DFT results

compound; space group; method; result
Ba3SiSe; Pm-3m, #221; DFT (PBEsol); "unit-cell volume 219.4 Å³; number of formula units Z 1"
Ag2S; Cmcm, #63; DFT-LDA; unit cell volume (Z = 4) 219.2 Å³
RbZn4AsP2; P4/mmm; r2SCAN meta-GGA; "volume of the unit cell 170.3 Å³; number of formula units Z 1; volume per atom 21.29 Å³"
YMg7; P-6m2, #187; r2SCAN meta-GGA; "volume of the conventional unit cell 194.3 Å³; number of atoms in the cell 8; volume per atom 24.29 Å³"
V5W2; R-3m, #166; PET-MAD-S 1.6 (machine-learned potential); volume of the conventional unit cell (hexagonal axes, 21 atoms) 299.2 Å³
LiReO2F4; P-421m, #113; HSE06+D3; "volume of the conventional unit cell 196.2 Å³; number of formula units Z 2"
orthorhombic tridymite (SiO2); C2221, #20; non-SCC DFTB (tight binding); "volume of the conventional unit cell 333.7 Å³; number of formula units Z 8"
CdTiN2; I-42d; DFT (PBEsol); cell volume (Z = 4) 218.7 Å³
Na4SiGeO6; Cm, #8; DFT (PBE); volume of the conventional unit cell (24 atoms) 332.7 Å³
SrPtCl6; R-3m; r2SCAN+rVV10; "cell volume (hexagonal axes) 603.8 Å³; number of formula units Z 3"
LaMnSi; P4/nmm, #129; DFT (PBEsol); "unit cell volume 118.4 Å³; number of formula units Z 2; volume per atom 19.74 Å³"
CrZnAl2; P4/mmm; r2SCAN meta-GGA; "unit cell volume 57.80 Å³; number of atoms in the cell 4; volume per atom 14.45 Å³"